Calculated properties

Crystal; Space group; Functional; Remark; Magnetic moment [μB per formula unit]
W4Rb2O13; No. 3; r2SCAN meta-GGA; -; 0.00
Pt2FeMn; No. 47; rSCAN; not the ground state; 8.31
CuBeSCl; R3m; r2SCAN meta-GGA; -; 0.00
TcHg3Mg8Te12; No. 1; r2SCANh; -; 0.00